C₆H₆ClN₃O₂ (space group Pc, No. 7)
functional: r2SCAN+rVV10
hole effective mass mh* at 2° from [001]: 1.9 m₀
m*h,b: 5.0 m₀
hole eff. mass (2° from bc-plane normal): 7.4 m₀